Calculated properties

compound	space group	theory	remark	result
apatite-type Ba$_{5}$Mn$_{3}$O$_{12}$Cl	-	DFT-HSE06	-	calculated least direct gap 3.60 eV
tetragonal WOF$_{4}$	I4, No. 79	r²SCAN+rVV10 and r²SCAN	signs depend on the cell's orientation	piezoelectric strain coefficient (d14) 0.9 pC/N; piezoelectric strain coefficient (d15) -3.9 pC/N; piezoelectric strain coefficient (d31) -7.5 pC/N; piezoelectric strain coefficient (d33) 18.4 pC/N
LaCuTe2	P-421m	r²SCAN+rVV10	-	calculated band gap 1.18 eV
Hf3Ta2CuSn3	P63/mcm	DFT-r2SCAN	-	density 12.61 g/cm³; energy above competing phases -9 meV/atom; cohesive energy 5.71 eV/atom; states at Fermi level 0.60 per eV per atom